Computed values

| Crystal | Space group | Case | Method | Remark | Result | measured |
|---|---|---|---|---|---|---|
| ZrNb4VIr2 | P-4m2 | - | DFT (LDA) | doubtful: it includes the strain energy of another functional's geometry | energy of mixing from ZrNb5Ir2 and ZrV5Ir2 in the P-4m2 structure 13.71 meV/atom | - |
| Pd<sub>5</sub>Ga<sub>6</sub> | Immm | - | DFT (r2SCAN) | - | resistivity times mean free path along worst axis 16.6 ×10⁻¹⁶ Ω m² | - |
| VTe<sub>2</sub> (vanadium ditelluride) | C2/m | - | r2SCAN+rVV10 | - | site moments (V) 1.55 μB; site moments (Te) -0.14 μB | - |
| AgTeS<sub>2</sub> | Pmn2<sub>1</sub> | - | r2SCAN+rVV10 | - | formation energy -0.01 eV/atom | - |
| KFeS<sub>2</sub> (potassium dithioferrate) | C2/c | - | DFT (r2SCAN) | - | Neel temperature 313 K; mean field temperature 2000 K; Curie Weiss temperature -2310 K; magnon bandwidth 237 meV; fastest magnon speed 98 km/s; slowest magnon speed 9.8 km/s | Néel temperature 250 K (single crystal, neutron diffraction) |
| CaSc<sub>2</sub>Au<sub>3</sub> | P4/mmm | - | r2SCAN+rVV10 | - | formation energy -0.85 eV/atom | - |
| NiTi<sub>2</sub>O<sub>2</sub>(PO<sub>4</sub>)<sub>2</sub> | P2<sub>1</sub>/c | - | r2SCAN+U | - | formation energy -2.71 eV/atom | - |
| Ag2InAlSe4 | I-4 | (102) surface, ending in Se over Ag2InAlSe2 | r2SCAN+rVV10 | - | mean surface energy 0.55 J/m²; filled surface states above valence top 0.27 eV; mean tensile surface stress averaged over directions 0.4 N/m | - |
| Bi<sub>2</sub>NiPtO<sub>6</sub> | R3 | 300 K | r2SCAN+U | - | cubic forces at classical thermal displacements percent of harmonic 15; four phonon percent of heat carrying phonons scattering 5; tunnelling percent of conductivity 7 | - |
| AlSi<sub>8</sub>C<sub>8</sub>N | P3m1 | - | r2SCAN+rVV10 | - | magnetic moment 0.00 μB/atom | - |
| Ag2Cu2TiS4 | I-42m | at 300 K | DFT (r2SCAN) | - | cubic forces at classical thermal displacements percent of harmonic 21; four phonon percent of heat carrying phonons scattering 18; tunnelling percent of conductivity 21 | - |
| Sr2MnFeO6 | Fm-3m | - | r2SCAN+U | - | site moments (Mn) 2.84 μB; site moments (Fe) 3.59 μB; site moments (O) 0.05 μB | - |
| MgCu2P2 | P-3m1 | - | DFT (r2SCAN) | - | field gradient Vzz (Mg) -0.06 ×10²¹ V/m²; field gradient's asymmetry (Mg) 0.00; quadrupole coupling size (Mg) 0.303 MHz; highest NQR line (Mg) 0.091 MHz; field gradient Vzz (Cu) 0.47 ×10²¹ V/m²; field gradient's asymmetry (Cu) 0.00 | - |
| CuPtSbSe3 | P212121 | - | hybrid DFT (HSE06) | - | calculated least direct gap 1.06 eV; calculated band gap with spin-orbit coupling 0.94 eV; calculated least direct gap with spin-orbit coupling 0.97 eV | - |
| TaTi<sub>2</sub>Ni<sub>6</sub>Al<sub>3</sub> | Immm | - | MACE-MPA-0 (machine-learned potential) | - | transverse speed of sound in a polycrystal 2.624 km/s; elastic Debye temperature 374.8 K | - |
| Gd3Ni2 | C2/m | - | DFT (r2SCAN) | - | resistivity times mean free path along worst axis 29.7 ×10⁻¹⁶ Ω m²; spin polarisation of current 2 % | - |